{"compound": "Cl3NaTl", "space_group": "#146", "method": "r2SCAN+rVV10", "convex hull distance ΔE_hull [meV per atom]": 27, "cohesion energy [eV/atom]": 2.95, "D_calc [g/cc]": 4.06, "DFT+SOC formation energy [eV/atom]": -1.438}
{"compound": "As2GeK2", "space_group": "#72", "system": "temperature: 300 K", "method": "r2SCAN+rVV10", "phononic part of the thermal conductivity [W/(m K)]": 1.5, "lattice contribution to thermal conductivity in the isotopically pure limit [W/(m K)]": 1.5, "κL at 100 nm grain size [W/(m K)]": 1.2, "lattice thermal diffusivity (D_lat) [mm²/s]": 1.1, "volumetric heat capacity at constant volume [MJ/(m³ K)]": 1.32, "anharmonic phonon line width in % of frequency (heat-capacity-weighted average)": 3.0}